| Compound | Theory | Electron Fröhlich coupling constant | Hole–LO-phonon Fröhlich coupling α_h | Mean longitudinal optical phonon energy [meV] |
|---|---|---|---|---|
| double perovskite cesium sodium yttrium chloride | r2SCAN+rVV10 and r2SCAN | 7.78 | 9.76 | 21 |